Calculated properties

According to derived from HSE06, and from the study of self-trapping (r2SCAN+rVV10, with the carrier's self-interaction removed), with any spin-orbit correction, SnP4O11 (#12) has a calculated band gap, with any spin-orbit shift, less the depth of the self-trapped hole's level of 2.86 eV.